Simulation summary

Ca8Au2In (C2/m) was studied in r2SCAN meta-GGA, where its unscreened plasma frequency equals 2.24 eV, its RMS Fermi velocity equals 3.29 ×10⁵ m/s, its ρ_0 × λ equals 34.3 ×10⁻¹⁶ Ω m², its smallest principal plasma frequency equals 2.10 eV, its maximum plasma frequency equals 2.35 eV and its resistivity scaling figure of merit ρλ for the best axis equals 33.0 ×10⁻¹⁶ Ω m².

LiHoZrS4 (Imma) was studied in r2SCAN meta-GGA (remark: 4f levels left out), where its energy above the convex hull equals 0.0 meV/atom and its theoretical density equals 4.03 g/cm^3.

Within r2SCAN with HSE06 band edges, Sr vacancy in SrLaMgTaO6 (Pc) (in the growth that favours it most) is found to have a ΔE_f(q = +2) with the Fermi energy at the VBM of 2.10 eV, a ΔE_f(q = +1) with the Fermi energy at the VBM of 3.14 eV, a ΔE_f(q = 0) with the Fermi energy at the VBM of 4.27 eV, a ΔE_f(q = -1) with the Fermi energy at the VBM of 4.78 eV and a ΔE_f(q = -2) with the Fermi energy at the VBM of 6.25 eV.

Ca2Ni3Pt (R-3m) was studied in r2SCAN meta-GGA, where its elastic modulus c11 equals 178 GPa, its elastic modulus c12 equals 75.4 GPa, its elastic modulus c13 equals 79.7 GPa, its elastic modulus c33 equals 189 GPa, its elastic modulus c44 equals 51.0 GPa and its elastic modulus c14 equals 10.2 GPa.

Hf3Zn3N (Fd-3m) was studied in r2SCAN meta-GGA, where its calculated band gap equals 0.00 eV.

B2 NiAl was studied in PBEsol+SOC, where its density of states within about 0.2 eV of the Fermi energy equals 0.412 states/eV per atom.

Within r2SCAN meta-GGA, RhIr (C2/m) is found to have a calculated band gap of 0.00 eV.

Ca2MgI6 (P-31m) was studied in r2SCAN+rVV10, where its monolayer IP equals 6.93 eV, its electron affinity of an isolated layer equals 2.77 eV, its layer thickness between outermost atomic planes equals 3.47 angstrom, its lattice strain on going from bulk to free-standing monolayer equals 0.0 %, its interlayer spacing in the crystal equals 6.97 angstrom and its shortest interatomic distance between layers equals 4.24 angstrom.

Within MACE-MPA-0 (machine-learned potential), LiNi2Au9 (P-3m1) (lattice fixed to that of LiPd2Au9) is found to have a lowest Γ-point phonon frequency excluding acoustic modes (imaginary reported as negative) of 26.47 cm⁻¹.

ordered CuSe0.5S0.5 (P-4m2) was studied in r2SCAN meta-GGA, where its zz component of the Cu electric-field-gradient tensor in its principal axis system equals -2.29 ×10²¹ V/m², its Cu quadrupolar asymmetry parameter η_Q equals 0.90, its abs(C_Q) for Cu equals 12.2 MHz, its highest ν_NQR(Cu) equals 6.85 MHz, its zz component of the Se electric-field-gradient tensor in its principal axis system equals -4.22 ×10²¹ V/m² and its Se quadrupolar asymmetry parameter η_Q equals 0.00.

Within r2SCAN meta-GGA, MgZnNI (Pnma) is found to have a hole effective mass along [100] of 1.2 m₀, a m_h* (∥ c) of 2.0 m₀ and a hole effective mass along the b axis of 4.1 m₀.

Within r2SCAN + SOC, TlAgI2 (I4/mcm) is found to have an equilibrium electron-hole pair density of the undoped crystal at 900 K of 1.2e+16 cm^-3.

a film of Pm-3m BaNbO3(111) on P63/mmc InGaO3(0001) was studied in r2SCAN+rVV10, where its minimum atom–atom distance between film and substrate equals 1.76 angstrom and its interface dipole barrier equals -0.39 eV.

Within SevenNet-0 (machine-learned potential), WSe3 (Pm-3m) (remark: doubtful: it includes the strain energy of another functional's geometry) is found to have an E_form of 0.24 eV atom⁻¹.

La3Ge2 (P4/mbm) was studied in r2SCAN meta-GGA, where its theoretical density equals 6.44 g/cm^3.

Within r2SCAN+rVV10, Pb15TiO17 (Pmm2) is found to have a band-gap shift per unit pressure of -129 meV/GPa, a calculated band gap volume deformation potential of 3.76 eV and a bulk modulus of elasticity of 29.1 GPa.

Within r2SCAN meta-GGA, TiPd5Cu2 (Pbam) is found to have a DOS at E_F of 0.36 per eV per atom.

Zr3C (P3m1) was studied in r2SCAN meta-GGA, where its calculated band gap equals 0.00 eV.

Within the study of a defect (r2SCAN, along one configuration coordinate), Na on Ca's site in K3Ca12Bi4Se3Br9 (Pm-3n) is found to have a RT width of the acceptor PL band of 0.35 eV and a Huang-Rhys factor of the defect of 16.3.

Hf2WRu5B2 (P4/mbm) was studied in r2SCAN meta-GGA, where its volume per atom equals 13.5 A^3/atom.

Within r2SCAN meta-GGA, Cs2PbF4 (I4/mmm) is found to have a valence-band separation E_v1 − E_v2 of 2.61 eV.

Within GGA-PBEsol, ScHfGa4 (F-43m) is found to have a volume per atom of 16.6 A^3/atom.

SrGa4O7 (C2/c) (uniaxial strain ∥ [010]: +0.75%) was studied in CHGNet 0.3.0 (machine-learned potential), where its energy difference ΔE with respect to the unstrained lattice equals 0.232 meV/atom and its uniaxial stress σ (positive in tension) equals 0.618 GPa.

B2O3 (Cc) was studied in r2SCAN meta-GGA, where its theoretical density equals 3.17 g/cm^3, its decomposition energy (negative if stable) equals 51 meV/atom and its atomization energy per atom equals 6.67 eV atom⁻¹. Experimentally, B2O3 (amorphous, vitreous) has a density of 1.8766 g/cm³ (273 K). Experimentally, B2O3 (phase not stated) has a cohesive energy of 6.467 eV per atom (heats of formation).